| Crystal | Symmetry | System | Theory | Remark | Formation energy at the VBM for charge state +1 [eV] | Formation energy at the VBM for charge state -1 [eV] |
|---|---|---|---|---|---|---|
| monoclinic In6S7 | P2_1/m | hydrogen interstitial (H_i), in the growth regime where the defect forms most readily | r²SCAN with HSE06 band edges | further charges may be stable | 0.96 | 2.53 |